DFT results

Sn2GeTe3 (Pm) by r2SCAN+rVV10 → electrons per atom (filled shells, Sn 5s) 1.9, band centre from the valence band top (filled shells, Sn 5s) -6.58 eV, electrons per atom (filled shells, Sn 5p) 2.0, electrons per atom (filled shells, Ge 4s) 1.9, band centre from the valence band top (filled shells, Ge 4s) -7.83 eV, electrons per atom (filled shells, Ge 4p) 2.2
wurtzite-derived Mg2PN3, Cu interstitial (Cu_{i}), at the allowed chemical potentials that minimize its formation energy by r2SCAN with HSE06 band edges → formation energy with Fermi level at valence band top (charge +2) 1.49 eV, formation energy with Fermi level at valence band top (charge +1) 2.41 eV, formation energy with Fermi level at valence band top (charge -1) 10.52 eV
CuTaO3 (C2/m) by HSEsol → net moment 0.00 μB/atom
MnCo3Ge (R3m) by r2SCAN → net moment 1.65 μB/atom
I-42d ZnSiAs2(110) on I-42d CuGaSe2(110) by r2SCAN+rVV10 → work of separation 1.45 J/m², shortest distance across 2.35 Å, interface dipole 0.0459 eV
La2CoGa7 (P-4m2) by r2SCAN → nearest neighbours (Ga–Ga) 2.51 Å, nearest neighbours (Co–Ga) 2.53 Å, nearest neighbours (La–Ga) 3.30 Å
Ba5Al2Sn5 (C2/m) by r2SCAN → energy of formation -0.61 eV/atom
Ba3Lu2Se6 (I4/mmm) by r2SCAN → hole mass (harmonic mean over directions) 0.564 m_e
brannerite-type cadmium metavanadate (C2/m), holes by HSE06+SOC → Seebeck coefficient at 300 K (doping 1e+18 per cm³) 603 μV/K, Seebeck coefficient at 300 K (doping 1e+19 per cm³) 405 μV/K, Seebeck coefficient at 300 K (doping 1e+20 per cm³) 216 μV/K, Seebeck coefficient at 300 K (doping 1e+21 per cm³) 85 μV/K
Pnma gadolinium orthogallate (001) with a Fm-3m tantalum nitride (100) overlayer by r2SCAN+rVV10 (remark: this method failed a lab check: work of separation) → work of separation 2.35 J/m²
InGa2Sb3 (Cc), Ga and In on each other's sites, charge: 0 by r2SCAN+rVV10 → energy to exchange two nearby atoms 0.03 eV
thortveitite-type Mg2As2O7 (C2/m), +2% uniaxial strain along [010], other dimensions held by r2SCAN → hole mass (harmonic mean over directions) 1.454 m_e, median energy of the optical transitions 11.05 eV, energy relative to the unstrained cell 2.166 meV/atom, uniaxial stress, positive in tension 3.362 GPa
BaCa2MgSi2O8 (P-3) by r2SCAN → highest mode slope 5.8 cm-1/GPa, highest mode Gruneisen parameter 0.67, least Gruneisen parameter of modes from 50 cm-1 0.39, bulk modulus 115 GPa
Pd7AgP2 (I4/mmm) by r2SCAN → calculated band gap 0.00 eV
TaTi3 (I4/mmm) by EAM (force field) → shear modulus (Hill average) 20.23 GPa, Young's modulus (Hill average) 57.15 GPa, elastic constant C11 108.5 GPa, elastic constant C12 108.0 GPa, elastic constant C13 106.9 GPa, elastic constant C33 119.5 GPa
PdTaF6 (I4/mmm) by r2SCAN → Curie Weiss temperature -7.0 K
P63mc GaN(11-20) on F-43m GaP(100) by r2SCAN+rVV10 → work of separation 1.76 J/m², shortest distance across 1.93 Å, interface dipole 0.50 eV
I-42d silver indium sulfide (101)/I-42d cadmium tin phosphide (101), coincidence cell 2 by r2SCAN+rVV10 (remark: this method missed its lab check) → valence offset (film less substrate) -0.29 eV, conduction offset (film less substrate) -0.34 eV
Ce2Ni3ZnSi4 (P-4m2) by r2SCAN → mean Bader charge (Ce) 1.51 e, mean Bader charge (Ni) -0.74 e, mean Bader charge (Zn) -0.03 e, mean Bader charge (Si) -0.20 e
Ba(ClO4)2·3H2O (P63/m), electrons by r2SCAN+SOC → highest power factor over relaxation time (300 K) 3.1 ×10¹⁰ W/(m K² s), highest power factor over relaxation time (600 K) 8.3 ×10¹⁰ W/(m K² s), highest power factor over relaxation time (900 K) 16 ×10¹⁰ W/(m K² s)
ordered W0.5Mo0.5Pt (Pmm2) by EAM (force field) → volume 16.4 Å³/atom
Ag5GaAl6 (C2/m) by r2SCAN → mean Bader charge (Ag) -0.84 e, mean Bader charge (Ga) -0.58 e, mean Bader charge (Al) 0.79 e
cubic calcium fluoride, Y–F defect pair (Y_{Ca}–F_{i}) by HSE06 (remark: the host may rearrange around Y_Ca–F_i(-1)) → transition level above valence band (0/-1) 9.11 eV, transition level below conduction band (0/-1) 0.34 eV
FeB-type lanthanum monosilicide by r2SCAN0 → energy of formation -0.89 eV/atom; vs expt.: formation enthalpy -130 kJ/mol, or -0.65 eV/atom (298 K)